| Crystal | Symmetry | Functional | Remark | Result |
|---|---|---|---|---|
| monoclinic Pd4In2SnSb | Pm | DFT (PBEsol) | - | cell volume (8 atoms) 150.7 Å³ |
| CsCl-type CsH | - | r2SCAN meta-GGA | - | unit cell volume 55.48 Å³; number of formula units Z 1 |
| α-Ga2O3 | R-3c | DFT (PBEsol) | - | conventional cell volume (hexagonal axes) 292.0 Å³; number of formula units Z 6; volume per atom 9.733 Å³ |
| scheelite-type RbTcO4 | I41/a | SevenNet-l3i5 (machine-learned potential) | - | cell volume (24 atoms) 485.6 Å³ |
| cubic TaCo | Pm-3m | r2SCAN meta-GGA | not the ground state | cell volume V (Z = 1) 28.99 Å³ |
| hexagonal HgS | P6_3mc | DFT (PBEsol) | - | unit cell volume 204.3 Å³; number of formula units Z 4; volume per atom 25.54 Å³ |
| orthorhombic Zn5Al3 | Cmmm | r2SCAN meta-GGA | - | unit-cell volume 241.6 Å³; number of formula units Z 2 |
| CaBi2O4 | Fd-3m | r2SCAN meta-GGA | - | unit cell volume (Z = 8) 983.7 Å³ |
| rhombohedral TaNb6Co6 | R-3m | r2SCAN meta-GGA | - | unit cell volume (hexagonal axes) 556.9 Å³; number of formula units Z 3; volume per atom 14.28 Å³ |
| tetragonal SrRhCoAs2 | I-4m2 | DFT (PBEsol) | - | conventional cell volume 184.0 Å³; number of atoms in the cell 10 |
| orthorhombic Fe3Ir3Co8 | Cmmm | MACE-MPA-0 (machine-learned potential) | - | conventional cell volume (Z = 2) 338.4 Å³ |
| tetragonal IrPt4Cu9Ga2 | I4/mmm | r2SCAN+rVV10 | - | volume of the unit cell (Z = 2) 410.9 Å³ |
| tetragonal MgZnO2 | P4/mmm | DFT (PBE) | - | volume of the conventional unit cell (4 atoms) 39.63 Å³ |
| trigonal Ge5C | P3m1 | GFN1-xTB (tight binding) | - | volume of the unit cell (6 atoms) 123.7 Å³ |
| B2 ScAl | Pm-3m | MS2 | - | cell volume (Z = 1) 37.66 Å³; volume per atom 18.83 Å³ |
| tetragonal Pt2CuGa | I4/mmm | PET-MAD-S 1.6 (machine-learned potential) | - | unit cell volume (Z = 2) 111.6 Å³ |
| monoclinic PtPdSi | Pm | DFT (PBEsol) | - | unit cell volume (Z = 3) 127.0 Å³ |
| LaPd2Au | P4/mmm | r2SCAN meta-GGA | - | cell volume V (4 atoms) 78.16 Å³; volume per atom 19.54 Å³ |
| tetragonal In5Sb3As2 | I-4m2 | DFT (PBE) | - | unit cell volume (20 atoms) 673.9 Å³; volume per atom 33.70 Å³ |
| monoclinic TiNbO3N | P2_1/c | r2SCAN meta-GGA | - | volume of the conventional unit cell (24 atoms) 246.5 Å³ |
| hexagonal Cu3Ta7O19 | P6_3/m | r2SCAN meta-GGA | - | cell volume V (58 atoms) 679.2 Å³ |
| tetragonal TaW2 | I4/mmm | DFT (PBEsol) | - | unit cell volume 96.85 Å³; number of formula units Z 2 |
| monoclinic La3AsS3 | P2_1/m | r2SCAN+SOC | - | unit cell volume (Z = 2) 408.6 Å³ |
| orthorhombic BiInWSe5 | Pca2_1 | r2SCAN+rVV10 | - | volume of the unit cell 817.9 Å³; number of atoms in the cell 32 |
| tetragonal Sr3Ca4Zn | P4/mmm | DFT (PBEsol) | - | unit cell volume 318.7 Å³; number of atoms in the cell 8 |
| rhombohedral TiTa4Re4Os | R-3m | r2SCAN meta-GGA | - | volume of the conventional unit cell (hexagonal axes, Z = 3) 477.3 Å³ |
| GeO2 | Fd-3m | r2SCAN meta-GGA | - | unit cell volume (Z = 16) 523.2 Å³ |
| orthorhombic PtBr2 | Pnnm | r2SCAN+rVV10 | - | unit cell volume (Z = 2) 157.8 Å³ |
| anti-ReO3 Cu3N | - | r2SCAN meta-GGA | - | volume of the unit cell (Z = 1) 54.60 Å³; volume per atom 13.65 Å³ |
| ScMnSb2 | P-3m1 | r2SCAN meta-GGA | - | unit cell volume (4 atoms) 95.04 Å³ |
| BiIn3S6 | C2/m | r2SCAN+rVV10 | - | unit cell volume 954.4 Å³; number of formula units Z 4; volume per atom 23.86 Å³ |
| rhombohedral Fe3GaO6 | R-3m | r2SCAN+U | - | unit cell volume (hexagonal axes, 30 atoms) 318.6 Å³ |